[DFT (LDA)] K2PbSnBi2 (P3m1, #156): computed VBM–CBM gap = 0.00 eV
[DFT-r2SCAN] Hf3Ni4Bi2Sb2 (I-42m, #121): Bi quadrupolar coupling magnitude = 183 MHz, highest Bi NQR frequency = 30.4 MHz, principal component of the electric field gradient at the antimony site = -7.41 ×10²¹ V/m², EFG asymmetry (Sb) = 0.38, Sb quadrupolar coupling magnitude = 97.3 MHz, highest Sb NQR frequency = 28.4 MHz
[DFT-r2SCAN] YScHf2P4 (P2/m, #10): real part of the dielectric function at 633 nm = 5.0, absorptive part ε_2 of the complex permittivity for 633 nm light = 7.2
[optPBE-vdW] Sc2ZrS3 (P6_3/mmc, #194), neutral Sc_i center, 36-atom supercell, referenced to the pure elements (remark: doubtful: it includes the strain energy of another functional's geometry): formation energy E_f = 4.06 eV
[DFT-r2SCAN] ScGaO2 (P-1): volume = 13.8 A^3/atom
[HSE06 + SOC] Sr2Hf7O16 (R-3, #148), mobile holes (h⁺): Seebeck coefficient S at T = 300 K and doping concentration 1e+18 cm⁻³ = 660 uV/K, Seebeck coefficient S at T = 300 K and doping concentration 1e+19 cm⁻³ = 462 uV/K, Seebeck coefficient S at T = 300 K and doping concentration 1e+20 cm⁻³ = 266 uV/K, Seebeck coefficient S at T = 300 K and doping concentration 1e+21 cm⁻³ = 83 uV/K
[r2SCAN + SOC] Nd2BiN (P4/nmm), electrons (remark: The undoped crystal's own electrons and holes change the coefficient by 10 μV/K or more up to 10²⁰ per cm³ at 300 K, up to 10²⁰ at 600 K and up to 10²¹ at 900 K, and the second set's often at heavier doping and lower temperature too. Those values, of which some even have their sign reversed, hang on the overlap, and on giving electrons and holes the same relaxation time. r2SCAN can close a real gap. In the DFT code and without spin-orbit coupling, HSE06 gives these bands no gap): Seebeck coefficient S at T = 900 K and doping concentration 1e+18 cm⁻³ = -5 uV/K, Seebeck coefficient S at T = 900 K and doping concentration 1e+19 cm⁻³ = -6 uV/K, Seebeck coefficient S at T = 900 K and doping concentration 1e+20 cm⁻³ = -17 uV/K, Seebeck coefficient S at T = 900 K and doping concentration 1e+21 cm⁻³ = -73 uV/K
[DFT-r2SCAN] BiHfTaO6 (P-31c): shortest Ta–O bond length = 1.99 Å, shortest Hf–O bond length = 2.08 Å, shortest Bi–O bond length = 2.39 Å
[DFT-PBEsol] Na2MgGeS4 (I-42m): ΔH_f = -0.99 eV atom⁻¹
[DFT-r2SCAN] Ti4SnSiC2 (P-6m2, #187): bulk elastic modulus = 159 GPa
[DFT-HSE06] Y6SeO12 (R-3), O vacancy, site 18f at 0.04 0.18 0.89 (remark: further charges may be stable): (0/+2) charge transition level above the VBM = 1.88 eV, (0/+2) charge transition level below the CBM = 2.04 eV
[DFT-r2SCAN] orthorhombic lanthanum dititanate (Cmc2_1, #36): La 5d electron count per atom (filled states) = 1.1, occupied La 5d band center relative to the valence band maximum = -2.58 eV, La 4f electron count per atom (filled states) = 0.2, occupied La 4f band center relative to the valence band maximum = -1.41 eV, Ti 3d electron count per atom (filled states) = 2.0, occupied Ti 3d band center relative to the valence band maximum = -2.82 eV
[DFT-r2SCAN] CaIr2Ge4 (Pnma): worst-axis resistivity scaling figure of merit ρ_0 × λ = 67.4 ×10⁻¹⁶ Ω m²
[r2SCAN+rVV10 with HSE06 band edges] 2H-molybdenum ditelluride, W_Mo center, defect formation energy minimized over growth conditions (remark: further charges may be stable): formation energy ΔE_f with the Fermi level at the center of the bandgap = 0.09 eV
[DFT-r2SCAN] Y2Ni2Al (Immm, #71): ΔH_f = -0.52 eV atom⁻¹
[PET-OMAD-S (machine-learned potential)] NbRuMo2 (P4/mmm): softest optical mode frequency at q = 0 (negative if unstable) = 79.45 cm-1
[DFT-r2SCAN] Zn2Si5O12 (P212121): volume = 13.4 A^3/atom
[r2SCAN+rVV10] ordered CdTe0.2S0.8 (P3m1, #156): bulk elastic modulus = 57 GPa
[DFT-r2SCAN] Zr15SnO32 (P1, #1): magnetic moment = 0.00 Bohr magnetons per atom
[r2SCAN shifted to the HSE06 gap] BaCu(PO4)Cl (P2_12_12_1, #19): long-wavelength limit of the optical refractive index n_∞ = 1.74, optical permittivity ε_opt = 3.04, n at 589 nm = 1.77, optical birefringence (λ → ∞) = 0.044, birefringence at 589 nm = 0.051, Abbe number V_d = 34
[DFT-r2SCAN] LaBi3Ge3Se3S9 (Cc, #9): density = 5.23 g/cm3, decomposition energy (negative if stable) = 35 meV atom⁻¹, cohesive energy = 3.65 eV atom⁻¹
[r2SCAN+rVV10] BaGa2SnS6 (C2/c, #15): formation energy relative to the convex hull = 81 meV atom⁻¹, cohesive energy = 4.08 eV atom⁻¹, density = 4.12 g/cm3, heat of formation with spin-orbit effects included = -1.060 eV atom⁻¹
[PET-OMat-S (machine-learned potential)] HfPtGe2 (P4/nmm, #129), constrained to the HfCoGe2 lattice: softest optical mode frequency at q = 0 (negative if unstable) = 68.78 cm-1
[DFT-r2SCAN] CaVO2 (R-3m, #166): crystal elongation from the Wulff construction = 1, Wulff shape flatness = 1.025, Wulff-shape surface energy Σγ_hkl A_hkl/ΣA_hkl = 1.03 J m⁻², formation energy of a 5 nm nanoparticle = -2.608 eV atom⁻¹
[r2SCAN+rVV10] PaAs2(001)/Ru(10-10) junction: work of separation (WoS) = 3.60 J m⁻², shortest nearest-neighbour distance across the interface = 2.37 Å, work function difference (PaAs2 minus Ru) = -0.215 eV
[r2SCAN+rVV10] Si(110)/TlBiS2(01-12) junction, coincidence cell 2: work of separation (WoS) = 1.26 J m⁻², shortest nearest-neighbour distance across the interface = 2.14 Å, interface dipole potential step ΔV = 0.438 eV
[r2SCAN + SOC] Sn5O2(PO4)2 (P-1, #2), mobile holes (h⁺): largest ratio of power factor to scattering time at 300 K = 6.4 ×10¹⁰ W/(m K² s), largest ratio of power factor to scattering time at 600 K = 12 ×10¹⁰ W/(m K² s), largest ratio of power factor to scattering time at 900 K = 18 ×10¹⁰ W/(m K² s)
[r2SCAN+rVV10] Ag2PdBr2Cl2 (Cmce, #64): formation energy relative to the convex hull = 18 meV atom⁻¹, cohesive energy = 2.88 eV atom⁻¹, density = 5.36 g/cm3
[r2SCAN + SOC] La3YSc4O12 (Pm): valence-band spin splitting = 0.00 meV, valence-band spin-splitting constant = 0.09 eV Å, conduction-band spin splitting Δ_c = 0.00 meV
[DFT-r2SCAN] Mg2AlSbO6 (R3, #146): bulk elastic modulus = 173 GPa
[HISS+SOC] RbHgAlF6 (P312), on the lattice of RbHgGaF6: softest optical mode frequency at q = 0 (negative if unstable) = 62.01 cm-1
[DFT-HSE06] Cs2CePd3F12 (R-3m, #166): computed VBM–CBM gap = 3.11 eV